DFT results

HSE06 hybrid DFT run on GaAs, diffusion of the Se_As-V_As complex, zinc-blende, doubly positive (remark: The guest and the vacancy have formal charges of one sign, so they may repel, and be kept together only by the definition; this method missed its lab check) finished: three-dimensional diffusion barrier = 2.37 eV
DFT (PBEsol) run on Mg₂Cd₂SSe₂Te (Amm2, #38) finished: lowest zone-centre optic mode frequency (negative when imaginary) = 33.70 cm^-1
HSE12s run on ZrTa₂NiSi₄ (Pmm2, #25), at 3 GPa finished: calculated VBM–CBM gap = 0.00 eV
r2SCAN+rVV10 run on Tm₃S₄ (I4/mmm, #139) finished: heat of formation = -2.37 eV atom⁻¹